Calculated properties

V₂OH₂F₂ [C2/c] by PBEsol → cell volume (Z = 4) 299.2 Å³
rock-salt NbC [Fm-3m] by SevenNet-0 (machine-learned potential) → cell volume 91.40 Å³, number of atoms in the cell 8, volume per atom 11.43 Å³
tetragonal bismuthyl iodide [P4/nmm] by PBEsol → cell volume (Z = 2) 147.2 Å³
indium thorium iodide (In₂ThI₆) [P2₁/c] by r²SCAN+rVV10 → cell volume (Z = 2) 767.5 Å³
hafnium tin oxide (HfSn₃O₈) [Pmmm] by r2SCAN → cell volume (Z = 1) 146.7 Å³
barium strontium hafnium oxide (BaSrHf₂O₆) [Imm2] by PBEsol → cell volume 278.9 Å³, number of atoms in the cell 20
La-Cu compound LaCu₃ [R3̄m] by HSE06 → cell volume (hexagonal axes) 230.9 Å³, number of atoms in the cell 12
yttrium indium carbide (Y₂InC) [P6₃/mmc] by r2SCAN → cell volume (8 atoms) 183.9 Å³
CsNaPtH6 [P312] by r2SCAN → cell volume 153.0 Å³, number of formula units Z 1
titanium rhenium selenide (Ti₃ReSe₈) [P3̄m1] by rev-vdW-DF2 → cell volume 253.0 Å³, number of atoms in the cell 12
Ta₃C₂O₂ [R3̄m] by r²SCAN+rVV10 → cell volume (hexagonal axes, Z = 3) 239.2 Å³
ruthenium germanide (RuGe₂) [C2/m] by r²SCAN+SOC → cell volume 186.8 Å³, number of formula units Z 4
TiCoGe [P-62m] by r2SCAN (remark: doubtful: it relaxed to a cell whose proportions differ from the given one's by over 8%) → cell volume 124.5 Å³, number of atoms in the cell 9
Ti-Co compound Ti₃Co [Pm3̄m] by PBE → cell volume (Z = 1) 60.76 Å³, volume per atom 15.19 Å³
zirconium oxide (Zr₂O) [P312] by r2SCAN → cell volume (Z = 6) 288.5 Å³
HfSiO4 [F-43m] by PBE+U → cell volume (Z = 4) 565.5 Å³, volume per atom 23.56 Å³